DFT results

| crystal | symmetry | method | remark | result |
|---|---|---|---|---|
| Cu3BeS4 | I-42m, tetragonal | r2SCAN | - | net magnetic moment 0.00 μB/formula unit |
| VH4O2I2 | C2/m | AM05 | another spin order may be lower | total spin moment 3.00 μB per formula unit |